When CaBiO2Cl in P21/m (for T = 600 K) is calculated with r2SCAN, the ω at 50% κ_ph accumulation is 44 cm-1 and the ω at 90% κ_ph accumulation is 340 cm-1.

We ran LDA on Nd10OSe14 in I41/acd and found that its formation energy per atom is -2.05 eV atom⁻¹.

We ran r2SCAN+rVV10 on Si3Cl8 in F-43c and found that its number of electrons in occupied 3p states per Si atom is 2.2, its number of electrons in occupied 3p states per Cl atom is 5.3 and its occupied Cl 3p band centre relative to the VBM is -1.91 eV.

When Ca4Bi6O13 in Amm2 is calculated with r2SCAN, the stiffness matrix element C44 is 32.8 GPa, the stiffness matrix element C55 is 30.0 GPa and the stiffness matrix element C66 is 14.1 GPa.